When intermetallic Cr3Rh4 in C2/m, monoclinic is calculated with DFT (r2SCAN), the unit-cell volume is 191.0 Å³ and the number of formula units Z is 2. When intermetallic WRe2Rh3 in Pmma, orthorhombic is calculated with DFT (r2SCAN), the unit-cell volume is 170.5 Å³, the number of atoms in the cell is 12 and the volume per atom is 14.21 Å³. When intermetallic CaZn5 in P6/mmm, hexagonal is calculated with DFT-PBE, the unit-cell volume (6 atoms) is 107.3 Å³ and the volume per atom is 17.89 Å³. When Hg3PbS2Se2 in Cmm2 is calculated with LAK (remark: doubtful: it relaxed to a cell whose proportions differ from the given one's by over 8%), the unit-cell volume (Z = 2) is 499.8 Å³. We ran r²SCAN+rVV10 on the lanthanum magnesium indium selenide LaMgInSe3 in Cmcm, orthorhombic and found that its unit-cell volume is 708.7 Å³ and its number of atoms in the cell is 24. We ran SevenNet-l3i5 (machine-learned potential) on Sr2SbF in P4/mmm, tetragonal and found that its unit-cell volume is 119.4 Å³, its number of formula units Z is 1 and its volume per atom is 29.84 Å³. When the tantalum molybdenum oxide TaMoO5 in Pmma, orthorhombic is calculated with PET-MAD-S 1.6 (machine-learned potential), the unit-cell volume is 172.3 Å³ and the number of formula units Z is 2. When the gallium aluminum antimonide GaAl2Sb3 in C222, orthorhombic is calculated with DFT (LDA), the unit-cell volume (Z = 4) is 675.8 Å³. When Ir5Ni in P4/mmm is calculated with AM05, the unit-cell volume is 80.37 Å³ and the number of formula units Z is 1. We ran rVV10 on 2H graphite (C) and found that its unit-cell volume is 35.74 Å³, its number of atoms in the cell is 4 and its volume per atom is 8.935 Å³. When the aluminum gallium oxide AlGa3O6 in R-3, rhombohedral is calculated with MACE-MPA-0 (machine-learned potential), the unit-cell volume (hexagonal axes) is 579.1 Å³, the number of atoms in the cell is 60 and the volume per atom is 9.652 Å³. We ran LAK on L10 NbIr and found that its unit-cell volume (Z = 1) is 32.66 Å³. When WMo2Si6 in C222 is calculated with DFT-PBEsol, the unit-cell volume is 239.4 Å³ and the number of formula units Z is 2. When 1T'-TaTe2 in C2/m, monoclinic is calculated with r²SCAN+D4, the unit-cell volume (18 atoms) is 486.9 Å³. We ran r²SCAN+D3(BJ) on the yttrium gallium aluminum arsenide Y2Ga2Al3As7 in R3m, rhombohedral and found that its unit-cell volume (hexagonal axes, Z = 3) is 1061 Å³. We ran vdW-DF3-opt1 on CsCdP in P63/mmc and found that its unit-cell volume (6 atoms) is 190.2 Å³. When OsAl in Pm-3m is calculated with vdW-DF-C09, the unit-cell volume (Z = 1) is 27.16 Å³. We ran MACE-MPA-0 (machine-learned potential) on ZnCd3As4O14 in P1, triclinic and found that its unit-cell volume is 306.5 Å³ and its number of formula units Z is 1. When the yttrium silver zirconium sulfide YAgZrS4 in Imma, orthorhombic is calculated with DFT (r2SCAN), the unit-cell volume (Z = 4) is 661.6 Å³. We ran MS2 on B2 ScAu and found that its unit-cell volume (Z = 1) is 38.28 Å³. When GeSSe in P3m1, trigonal is calculated with PBE+D3(BJ), the unit-cell volume (6 atoms) is 124.6 Å³ and the volume per atom is 20.76 Å³. When intermetallic AmBi in R-3m, rhombohedral is calculated with DFT (LDA), the unit-cell volume (hexagonal axes) is 186.5 Å³ and the number of formula units Z is 3. We ran DFT (r2SCAN) on intermetallic Pt5Zn4Ga in P4/mmm, tetragonal and found that its unit-cell volume is 142.7 Å³ and its number of formula units Z is 1. We ran GFN1-xTB (tight binding) on the yttrium gallium nitride YGa3N4 in I-42m, tetragonal and found that its unit-cell volume (Z = 2) is 181.9 Å³.